Calculated properties

orthorhombic K4OF2 (Pbam, #55) was studied in r2SCAN, where its electron effective mass along a equals 0.51 m₀, its conduction-band effective mass along c equals 0.54 m₀ and its electron effective mass along b equals 0.54 m₀.